Simulation summary

## calcium perchlorate (Ca(ClO4)2) (C2/m)
r2SCAN results
net magnetic moment: 0.00 μB/formula unit

## Cs2InSbI6 (C2/m)
r2SCAN results
total spin moment: 0.00 μB per formula unit

## MgV2O4 (Cm)
r2SCAN+U results
magnetic moment per formula unit: 0.00 μB

## Ba2TiPoO6 (Fm-3m)
r2SCAN results
total magnetic moment: 0.00 μB/formula unit

## EuLuV2Se8 (I-4m2)
PBEsol results
remark: another spin order may be lower
net moment per formula unit: 6.25 μB

## TiSn2As4 (P3m1)
r2SCAN+rVV10 results
net moment: 0.00 μB/formula unit

## HfWO5 (C2/c)
PBE results
magnetic moment: 0.00 μB per formula unit

## Tl2AgNbS4 (Fddd)
r2SCAN+rVV10 results
total magnetic moment: 0.00 μB per formula unit

## Pd5P8S2 (P21/c)
rev-vdW-DF2 results
total spin moment: 0.00 μB/formula unit

## Hg4MnSe5 (I-4)
r2SCAN+rVV10 results
total magnetic moment: 0.00 μB per formula unit

## GdIrGe (Pnma)
PBE+U results
net magnetisation: 0.00 μB per formula unit

## LiZr3N4 (R-3m)
r2SCAN results
net magnetic moment: 0.00 μB per formula unit